Simulation summary

Crystal, Space group, Case, Theory, Remark, Result, measured
BaMgSn2, Pnma, -, HSE06 hybrid DFT, -, theoretical E_gap with SO coupling 0.00 eV, -
Cu3Ag3Al2, #25, "(1,1) superlattice", HSE06 hybrid DFT, -, theoretical energy band gap 0.00 eV, -
Hf3ZnC2, #194, -, r2SCAN meta-GGA, -, N_5d(EF) of Hf in states/(eV·Hf atom) 0.39; N_3d(EF) of Zn in states/(eV·Zn atom) 0.012; N_2p(EF) of C in states/(eV·C atom) 0.070, -
C5H5O2N3, #11, -, r2SCAN+SOC, -, spin splitting of the valence band 0.00 meV; valence-band spin-splitting constant 0.00 eV Å; spin-orbit-induced spin splitting in the conduction band 0.00 meV; conduction-band spin-splitting constant α 0.00 eV Å, -
LuAl3C3, #194, electron carriers, HSE06+SOC, -, Seebeck coefficient at 600 K and a carrier concentration of 1e+18 cm⁻³ -558 μV K⁻¹; Seebeck coefficient at 600 K and a carrier concentration of 1e+19 cm⁻³ -365 μV K⁻¹; Seebeck coefficient at 600 K and a carrier concentration of 1e+20 cm⁻³ -179 μV K⁻¹; Seebeck coefficient at 600 K and a carrier concentration of 1e+21 cm⁻³ -58 μV K⁻¹, -
Ag3CuF6, #14, -, r2SCAN+U, -, hull distance 11 meV per atom; density 6.20 g/cm³, -
L21 MnCo2Al, -, -, HSE06 hybrid DFT, -, "near-Fermi-level density of states (DOS, window half-width ≈ 0.2 eV) 0.426 states/eV per atom; spin polarization near the Fermi level -39.00 %; largest on-site spin moment 3.956 μ_B", -
MoSe2 (0001)/MgTiO3 (0001) heterojunction, -, -, r2SCAN+rVV10 with HSE06 band edges, -, ΔEv (MoSe2 relative to MgTiO3) 1.30 eV; ΔEc (MoSe2 relative to MgTiO3) -2.57 eV, -
La6RuRh, #148, -, r2SCAN meta-GGA, -, ε′(633 nm) -4.7; Im(ε) at 633 nm 19, -
RuIr2Ga4, #139, -, r2SCAN meta-GGA, -, formation energy per atom -0.40 eV/atom, -
AgBiSeS, #186, -, r2SCAN+rVV10, -, hull distance 24 meV per atom; cohesive energy 3.18 eV/atom; density 6.89 g/cm³; spin-orbit-corrected formation energy per atom -0.231 eV/atom, -
(201)-oriented CsSbF4 surface, #55, "terminated by half a plane of F, with F beneath, from the bulk band edges", r2SCAN meta-GGA, -, VBM depth below vacuum 6.83 eV, -
Rb2CmTe3O12, #12, -, r2SCAN meta-GGA, -, hull distance 0.0 meV per atom; cohesive energy 4.16 eV/atom; density 5.72 g/cm³; total magnetic moment 0.00 μB per formula unit; spin-orbit-corrected formation energy per atom -1.592 eV/atom, -
Pd2Ag3Au4, #12, -, r2SCAN meta-GGA, -, Pd 4d orbital occupancy per atom 9.5; centroid of the occupied Pd 4d PDOS (EF = 0) -2.13 eV; Ag 4d orbital occupancy per atom 9.9; centroid of the occupied Ag 4d PDOS (EF = 0) -4.51 eV; Au 5d orbital occupancy per atom 9.8; centroid of the occupied Au 5d PDOS (EF = 0) -4.21 eV, -
BaWTeO5F2, #14, p-type conduction, HSE06+SOC, -, Seebeck coefficient at 600 K and a carrier concentration of 1e+18 cm⁻³ 682 μV K⁻¹; Seebeck coefficient at 600 K and a carrier concentration of 1e+19 cm⁻³ 484 μV K⁻¹; Seebeck coefficient at 600 K and a carrier concentration of 1e+20 cm⁻³ 287 μV K⁻¹; Seebeck coefficient at 600 K and a carrier concentration of 1e+21 cm⁻³ 96 μV K⁻¹, -
cubic CdS (110)/CuInSe2 (110) heterojunction, -, -, r2SCAN+rVV10 with HSE06 band edges, -, ΔEv (CdS relative to CuInSe2) -1.12 eV, "the interface of CdS with CuInSe2: valence band offset = 0.8 eV (in size, single crystal, (011) face, 298 K, unreacted interface, CdS deposited at room temperature on cleaved face, photoemission)"
amorphous Ga66Sn19Si15 oxide, -, -, r2SCAN with HSE06's shift, a learned potential made the glass, n at 633 nm 1.864, -
GdTeBr, #59, -, HSE06 hybrid DFT, -, theoretical energy band gap 2.20 eV, -
Sc3C2Br, #194, -, r2SCAN meta-GGA, -, formation energy per atom -1.06 eV/atom, -
SrMgF4, P21, -, r2SCAN shifted to the HSE06 gap, -, static index of refraction (electronic only) 1.43; ε∞ 2.05; n(589 nm) 1.44; static electronic birefringence 0.014; birefringence (λ = 589 nm) 0.014; Abbe number 120, -
NaLa2(CO3)3F, P-6m2, electrons, r2SCAN+SOC, "The electrons are so heavy that they may hop rather than move in bands, which the calculation assumes", Seebeck coefficient at 300 K and a carrier concentration of 1e+18 cm⁻³ -655 μV K⁻¹; Seebeck coefficient at 300 K and a carrier concentration of 1e+19 cm⁻³ -457 μV K⁻¹; Seebeck coefficient at 300 K and a carrier concentration of 1e+20 cm⁻³ -262 μV K⁻¹; Seebeck coefficient at 300 K and a carrier concentration of 1e+21 cm⁻³ -91 μV K⁻¹, -
AgZn2AlTe4, #121, "N_{Te} defect, at the allowed chemical potentials that minimize its formation energy", r2SCAN+rVV10 with HSE06 band edges, -, energy of formation for net charge 0 with the electron chemical potential at the VBM 4.09 eV; energy of formation for net charge -1 with the electron chemical potential at the VBM 4.14 eV, -
Ge2P2S6, #7, -, r2SCAN+rVV10 shifted to the HSE06 gap, -, principal index of refraction at λ = 589 nm with vibration direction 52° from c 2.72; real part of the refractive index for E ∥ b at 589 nm 2.75; refractive index at 589 nm for light polarized at 19° to a 2.88, -
BaAgI3, C2/m, "neutral I vacancy (next to 2 Ag), 30-atom cell", r2SCAN meta-GGA, doubtful, total magnetic moment per cell 0.970 μ_B, -
BaLaS2F, #129, -, r2SCAN+rVV10, -, theoretical energy band gap 0.77 eV, -
RaS, #225, -, r2SCAN+rVV10, -, hull distance 0.0 meV per atom; cohesive energy 4.66 eV/atom; density 6.00 g/cm³; spin-orbit-corrected formation energy per atom -2.288 eV/atom, density = 6.03 g/cm³
SrH4N2, I41/amd, "(110) surface, 7.7 Å film", DFT (PBEsol), -, VBM depth below vacuum 4.32 eV, -
SrAl2O4, #5, -, r2SCAN meta-GGA, -, minimum first-shell distance around Sr 2.506 angstrom; maximum first-shell Sr–neighbour separation r_max 2.695 angstrom, -
NaLa2OsO6, #14, -, r2SCAN meta-GGA, -, incompressibility 116 GPa, -
(101)-oriented Ta2B surface, #140, "Ta-terminated, with B beneath", r2SCAN meta-GGA, -, surface energy 3.36 J m⁻², -
Sr6Mn5O15, R32, at 300 K, r2SCAN+U, -, phonon frequency below which 50% of the heat is carried 59 cm⁻¹; phonon frequency below which 90% of the heat is carried 300 cm⁻¹, -
Ba3MgSi2O8, #147, -, r2SCAN meta-GGA, -, n-type DOS effective mass 2.0 m_e; 300 K effective density of conduction-band states NC 6.9e+19 cm^-3; energy distance from the lowest conduction band to the next 0.00 eV; effective hole mass 5.2 m_e; hole DOS mass mdh 8.1 m_e; effective density of states in the valence band at 300 K 5.8e+20 cm^-3, -